[r2SCAN+rVV10] C17H13FN2OS (P-1): S quadrupolar coupling constant CQ (absolute value) = 33.2 MHz, position of the highest-frequency peak in the sulfur NQR spectrum = 18.2 MHz, Vzz(F) = 27.3 ×10²¹ V/m², F-site field-gradient asymmetry parameter = 0.17